First-principles data

monoclinic Y2GeSiO7 [Cm, #8]; r2SCAN meta-GGA; unit cell volume (22 atoms): 298.7 Å³
Pt2Pd3Cu [P4/mmm]; PET-OMat-S (machine-learned potential); unit cell volume (Z = 1): 88.72 Å³; volume per atom: 14.79 Å³
trigonal Ti3NiCu8 [P-3m1, #164]; PET-OMat-S (machine-learned potential); cell volume (12 atoms): 155.1 Å³; volume per atom: 12.92 Å³
wurtzite ZnO [P63mc]; DFT-LDA; cell volume V: 45.44 Å³; number of formula units Z: 2
monoclinic BaBe4O5 [C2, #5]; r2SCAN meta-GGA; cell volume V (60 atoms): 604.2 Å³
rhombohedral Ti4CN3 [R-3m, #166]; r2SCAN meta-GGA; unit-cell volume (hexagonal axes, Z = 3): 231.4 Å³; volume per atom: 9.640 Å³
monoclinic C11H11ClNO5Re [Pc, #7]; r2SCAN+rVV10; cell volume V: 640.2 Å³; number of atoms in the cell: 60
tetragonal Zr5Mo2 [I4/mmm, #139]; optB86b-vdW; unit cell volume: 281.9 Å³; number of formula units Z: 2
tetragonal GaSe [I4/mmm, #139]; DFT (PBEsol); cell volume (Z = 4): 159.4 Å³; volume per atom: 19.92 Å³
Ga3As2Sb [I-4m2]; DFT-LDA; unit cell volume (Z = 2): 286.8 Å³; volume per atom: 23.90 Å³
hexagonal AlP [P63/mmc, #194]; DFT (PBEsol); unit-cell volume (Z = 2): 77.85 Å³; volume per atom: 19.46 Å³
monoclinic Ni2Cu4Al [C2/m, #12]; DFT (PBEsol); unit-cell volume: 159.1 Å³; number of formula units Z: 2
rhombohedral MgAg [R-3m, #166]; EAM (force field) (remark: doubtful: it relaxed to a cell whose proportions differ from the given one's by over 8%); cell volume V (hexagonal axes, Z = 3): 116.8 Å³
tetragonal Y2Tl3O2 [P4/nmm, #129]; r2SCAN+rVV10; volume of the unit cell: 296.4 Å³; number of formula units Z: 2
triclinic C10H5F4MnO2 [P-1, #2]; r2SCAN+rVV10; volume of the unit cell (44 atoms): 465.5 Å³; volume per atom: 10.58 Å³
K [Im-3m]; PET-OMAD-S (machine-learned potential); unit cell volume (2 atoms): 141.2 Å³
hexagonal Li3As [P63/mmc, #194]; DFT (PBEsol); unit cell volume: 125.5 Å³; number of formula units Z: 2
orthorhombic Ba2ZnAs2 [Ibam, #72]; r2SCAN+rVV10; volume of the conventional unit cell (20 atoms): 604.6 Å³; volume per atom: 30.23 Å³
rhombohedral Mg2Cd3SeTe4 [R3m, #160]; r2SCAN meta-GGA; volume of the conventional unit cell (hexagonal axes, 30 atoms): 996.7 Å³; volume per atom: 33.22 Å³
Sm2HfN3 [Immm]; r2SCAN meta-GGA; cell volume V (Z = 2): 186.6 Å³
K2TiNbO6 [Fm-3m]; r2SCAN meta-GGA; cell volume (40 atoms): 498.6 Å³
tetragonal K2Cd2PbAs [P4mm, #99]; r2SCAN meta-GGA; unit cell volume: 181.6 Å³; number of atoms in the cell: 6
orthorhombic AgAu2Sn [Cmc21, #36]; HSE12s (remark: doubtful: it relaxed to a cell whose proportions differ from the given one's by over 8%); unit-cell volume: 316.2 Å³; number of formula units Z: 4
tetragonal CsPr3Ru4Ir4Si8 [P4/mmm, #123]; r2SCAN meta-GGA; volume of the conventional unit cell: 385.2 Å³; number of formula units Z: 1; volume per atom: 19.26 Å³
cristobalite-type GeO2 [P41212, #92]; rev-vdW-DF2; unit cell volume: 175.6 Å³; number of atoms in the cell: 12; volume per atom: 14.63 Å³
rhombohedral CaScSe2 [R-3m, #166]; rVV10; unit cell volume (hexagonal axes): 281.1 Å³; number of formula units Z: 3
monoclinic Cu4NiPt4IrTe11I4 [C2/m, #12]; r2SCAN+rVV10; cell volume: 2442 Å³; number of formula units Z: 4
tetragonal V2O2F [I4/mmm, #139]; r2SCAN+rVV10; volume of the unit cell: 104.5 Å³; number of atoms in the cell: 10
tetragonal Cs2SbCl6 [P4/mmm, #123]; r2SCAN meta-GGA; unit-cell volume (18 atoms): 581.8 Å³; volume per atom: 32.32 Å³
MgSF [C2/m]; HSE06 hybrid DFT; volume of the conventional unit cell: 204.1 Å³; number of formula units Z: 4
orthorhombic Cd2Mg3S3Se2 [Imm2, #44]; DFT (PBEsol); unit-cell volume: 494.4 Å³; number of formula units Z: 2; volume per atom: 24.72 Å³
monoclinic Pb4Mg4S7Se [Cm, #8]; DFT (PBEsol); unit cell volume: 859.7 Å³; number of formula units Z: 2